V₂SSe₂Te (space group P3m1)
functional: r2SCAN+D3(BJ)
magnetic moment per atom: 0.40 μB per atom

TaFeRhZn (space group F-43m)
functional: r²SCAN
mean atomic volume: 13.6 Å^3/atom

LaIrSn₂ (space group Cmcm)
functional: r²SCAN
real part of the dielectric function at 633 nm: 3.6
imaginary part of the dielectric constant at a wavelength of 633 nm: 19

Mg3RhCu2In3 (space group P-62m)
functional: r²SCAN
magnesium electric field gradient (Vzz): -1.12 ×10²¹ V/m²
electric field gradient asymmetry η at the magnesium nucleus: 0.90
Mg quadrupolar coupling constant CQ (absolute value): 5.38 MHz
highest Mg NQR frequency: 1.45 MHz
copper electric field gradient (Vzz): 0.65 ×10²¹ V/m²
electric field gradient asymmetry η at the copper nucleus: 0.00

Tl₃SeI (space group P6₃/mmc)
functional: r2SCAN+rVV10
electron effective mass mn* (density of states): 0.47 mₑ
effective conduction band density of states (300 K): 8e+18 per cm³
splitting between the lowest and second-lowest conduction bands: 0.92 eV
valence-band hole effective mass: 0.54 mₑ
hole DOS effective mass: 1.5 mₑ
effective density of states for holes at room temperature: 4.4e+19 per cm³

B8 barium monoxide, hole carriers
functional: HSE06+SOC
peak thermoelectric power factor per relaxation time at room temperature: 40 ×10¹⁰ W/(m K² s)
peak thermoelectric power factor per relaxation time at 600 K: 91 ×10¹⁰ W/(m K² s)
peak thermoelectric power factor per relaxation time at 900 K: 120 ×10¹⁰ W/(m K² s)

Y2ScZrN4 (space group P2/m)
functional: r²SCAN
Y 4d orbital occupancy per atom: 1.6
occupied Y 4d band centre relative to EF: -3.82 eV
Sc 3d orbital occupancy per atom: 1.4
occupied Sc 3d band centre relative to EF: -3.69 eV
Zr 4d orbital occupancy per atom: 2.2
occupied Zr 4d band centre relative to EF: -4.16 eV

NiPd₃Cu₂ (space group P-3m1), u: 5.0, double counting: fixed, bands: pbesol, kelvin: 600
functional: PBEsol+DMFT at 600 K with U = 5 eV and a fixed double counting, paramagnetic
calculated paramagnetic-phase band gap from dynamical mean-field theory: 0.0 eV
DMFT long-time local moment along one axis in the paramagnetic state, maximum over sites: 0.72 Bohr magnetons
largest single-axis instantaneous local moment from dynamical mean-field theory: 1.09 Bohr magnetons

Sc₂Rh₄Cu₂B (space group I4/mmm)
functional: PBEsol
lowest ω_opt(Γ) (< 0 if imaginary): 111.2 cm⁻¹

AlN (space group Fm-3m)
functional: r²SCAN
second-order elastic constant C11: 468 GPa
second-order elastic constant C12: 181 GPa
second-order elastic constant C44: 339 GPa

Mg4Ag3Zn (space group R-3m)
functional: r²SCAN
ρλ product along the least favorable axis: 11.1 ×10⁻¹⁶ Ω m²

2H-WSe2 (space group P63/mmc)
functional: r2SCAN+rVV10
S11 + S12 at 0 K: 4.18 1/TPa
elastic compliance constant s13 at T = 0 K: -0.95 1/TPa
elastic compliance constant s33 at T = 0 K: 21.6 1/TPa

SrOs₃RhB₄ (101) (space group I-4)
functional: r²SCAN
surface energy per unit area: 1.94 J m-2

CuSiSO₂ (space group Pmc2₁), under 4 GPa pressure
functional: PBEsol+D3
remark: doubtful: the run may have ended in a false, metastable or unconverged electronic or spin state
largest local magnetic moment (spin contribution): 0.006 Bohr magnetons

MgTe₁₋ₓSeₓ (x = 0.375) (space group P6₃mc), disordered solid solution
functional: r2SCAN+rVV10
mixing energy: 14.7 meV/atom
symmetric Margules parameter W: 0.126 eV per shared site
mass per unit volume: 3.65 g/cc
relative volume deviation from Vegard's law: -0.2 %

Mg₃Ag₂Ga₉ (space group Immm)
functional: r²SCAN
silver electric field gradient (Vzz): 2.33 ×10²¹ V/m²
electric field gradient asymmetry η at the silver nucleus: 0.26